Compound, Space group, Theory, Result
BaMoP2O8, C2/m, PET-OMat-S (machine-learned potential), unit cell volume 358.1 Å³; number of atoms in the cell 24
Ba4MnTaO8, Cmmm, r2SCAN+U, unit cell volume (Z = 2) 444.4 Å³; volume per atom 15.87 Å³
InS, C2/m, r2SCAN+rVV10, unit cell volume 211.6 Å³; number of atoms in the cell 8
cubic Sr2NiWO6, -, r2SCAN+U, unit cell volume 492.8 Å³; number of atoms in the cell 40
LiVO2(OH)2, Fdd2, r2SCAN, unit cell volume 595.8 Å³; number of atoms in the cell 64
LaCrN2, P3121, MACE-MPA-0 (machine-learned potential), unit cell volume 172.7 Å³; number of atoms in the cell 12; volume per atom 14.39 Å³
Lu2InF7, Cmmm, PBEsol, unit cell volume 325.2 Å³; number of formula units Z 2; volume per atom 16.26 Å³
Mg2Sb, I4/mmm, r2SCAN, unit cell volume 280.6 Å³; number of formula units Z 4
BaMgVF6, P-31c, r2SCAN+U, unit cell volume (Z = 2) 281.2 Å³
InRhBr6, C2, vdW-DF-cx, unit cell volume 464.4 Å³; number of formula units Z 2; volume per atom 29.02 Å³
Cs2PbGeBr6, P21/m, r2SCAN+rVV10, unit cell volume 742.0 Å³; number of formula units Z 2
Ga2TiO4Se, Pba2, r2SCAN+U+rVV10, unit cell volume (32 atoms) 423.4 Å³